| compound | symmetry | theory | result |
|---|---|---|---|
| MgWRh2 | Cmmm | PBEsol | unit cell volume (8 atoms) 117.0 Å³; volume per atom 14.63 Å³ |
| V2Se9 | C2/c | r2SCAN+rVV10 | unit cell volume 1083 Å³; number of formula units Z 4 |
| VWTe4 | #31 | r2SCAN+rVV10 | unit cell volume (12 atoms) 299.6 Å³ |
| TiRu | #166 | TPSS | unit cell volume (hexagonal axes) 86.37 Å³; number of formula units Z 3; volume per atom 14.39 Å³ |
| LiAgBi2Se4 | #10 | PBEsol | unit cell volume 189.4 Å³; number of formula units Z 1 |
| CsKNiCl5 | #44 | SevenNet-l3i5+D3(BJ) (machine-learned potential) | unit cell volume (Z = 2) 478.2 Å³ |
| In3AlP2Sb2 | #5 | PET-MAD-S 1.6+D3(BJ) (machine-learned potential) | unit cell volume 902.3 Å³; number of formula units Z 4 |
| MgGa2P4 | #121 | r2SCAN+rVV10 | unit cell volume 285.9 Å³; number of formula units Z 2 |
| U2SbN2 | #164 | SevenNet-0 (machine-learned potential) | unit cell volume 95.05 Å³; number of atoms in the cell 5 |
| scheelite SrWO4 | I41/a | revPBE+D3 | unit cell volume 358.3 Å³; number of formula units Z 4; volume per atom 14.93 Å³ |
| In (indium metal) | #221 | LDA | unit cell volume 26.61 Å³; number of atoms in the cell 1; volume per atom 26.61 Å³ |
| Ba5SrIn6 | #71 | r²SCAN | unit cell volume (Z = 2) 913.9 Å³ |
| K2BrI | P4/mmm | CHGNet 0.3.0 (machine-learned potential) | unit cell volume 147.1 Å³; number of atoms in the cell 4 |
| CO2 (carbon dioxide) | #155 | PBEsol | unit cell volume (hexagonal axes) 248.7 Å³; number of atoms in the cell 27 |
| YGa2InN4 | #119 | PBEsol | unit cell volume (Z = 2) 186.4 Å³ |
| chalcopyrite LISe | - | r²SCAN | unit cell volume 421.2 Å³; number of atoms in the cell 16 |
| SrAg2Se2 | I4/mmm | PBEsol | unit cell volume (10 atoms) 225.8 Å³; volume per atom 22.58 Å³ |
| MgSO4 (anhydrous magnesium sulfate) | #141 | r2SCAN+rVV10 | unit cell volume (24 atoms) 240.9 Å³ |
| MoRu2Co | #187 | PET-OMat-S (machine-learned potential) | unit cell volume 54.38 Å³; number of atoms in the cell 4 |
| TaMoRuCo | Pmmm | PBE | unit cell volume 57.87 Å³; number of formula units Z 1; volume per atom 14.47 Å³ |
| NiS (nickel sulphide) | #225 | PBE | unit cell volume (8 atoms) 105.8 Å³ |
| CdSb4Te4 | #164 | r2SCAN+rVV10 | unit cell volume (Z = 1) 286.8 Å³ |
| IrNi3 | #123 | PET-OMat-S (machine-learned potential) | unit cell volume (4 atoms) 47.37 Å³; volume per atom 11.84 Å³ |
| Cu2TiO4 | P2/m | r2SCAN+U+rVV10 | unit cell volume (Z = 10) 736.4 Å³ |
| CsRbSCl6 | P42/mmc | PET-MAD-S 1.6 (machine-learned potential) | unit cell volume 519.1 Å³; number of formula units Z 2 |
| Fe4Te3Se | #5 | r2SCAN+rVV10 | unit cell volume 387.7 Å³; number of formula units Z 2 |
| GdThBi2 | R-3m | r²SCAN | unit cell volume (hexagonal axes, Z = 3) 399.7 Å³ |
| AuSn | Pnma | PBEsol | unit cell volume (8 atoms) 170.8 Å³ |
| cubic vanadium(II) oxide | - | PBEsol | unit cell volume (8 atoms) 70.31 Å³ |
| SnNb2O7 | C2/c | r²SCAN | unit cell volume 483.2 Å³; number of atoms in the cell 40 |
| PdAg3 | #194 | EAM (force field) | unit cell volume 131.6 Å³; number of formula units Z 2 |
| Mn2Cu3Au4 | #12 | r²SCAN | unit cell volume 270.0 Å³; number of atoms in the cell 18; volume per atom 15.00 Å³ |